Computed values

GGA-PBEsol gives CsRbS$_{4}$Sc$_{2}$ (P$\bar{6}$m2) a cell volume V of 192.9 Å³ and a number of atoms in the cell of 8.

r²SCAN gives MgSi$_{8}$Sr$_{3}$ (P$\bar{3}$m1) a unit cell volume of 289.6 Å³, a number of atoms in the cell of 12 and a volume per atom of 24.13 Å³.

HSE06 predicts that CuInSe$_{3}$SnTe (P1) has a volume of the unit cell of 200.1 Å³, a number of formula units Z of 1 and a volume per atom of 28.59 Å³.

HSE06 predicts that FrLaO$_{2}$ (R$\bar{3}$m) has a unit cell volume (hexagonal axes, Z = 3) of 261.5 Å³.

GGA-PBEsol predicts that LuYZrTa (Pmm2) has a cell volume V (Z = 1) of 94.05 Å³.

r²SCAN gives Al$_{4}$Ga$_{2}$LaRh (P4/mmm) a conventional cell volume (Z = 1) of 149.2 Å³.

SevenNet-l3i5+D3(BJ) (machine-learned potential) predicts that F$_{4}$FeKNa (I4mm) has a cell volume V (14 atoms) of 213.1 Å³.

SevenNet-l3i5 (machine-learned potential) predicts that INa (Fm$\bar{3}$m) has a unit cell volume of 279.0 Å³ and a number of formula units Z of 4.

MACE-MPA-0 (machine-learned potential) predicts that HgMg$_{3}$S$_{2}$Te$_{2}$ (R3m) has a cell volume (hexagonal axes) of 705.0 Å³, a number of formula units Z of 3 and a volume per atom of 29.38 Å³.

r2SCAN+SOC gives Al$_{2}$RuTi (F$\bar{4}$3m) a volume of the unit cell of 228.9 Å³ and a number of atoms in the cell of 16.

PET-OMat-S (machine-learned potential) gives Ge2Sb2Te5 (Cm) a unit cell volume of 580.5 Å³, a number of formula units Z of 2 and a volume per atom of 32.25 Å³.

r²SCAN gives Hf9W4S (P63/mmc) a unit cell volume (28 atoms) of 557.8 Å³.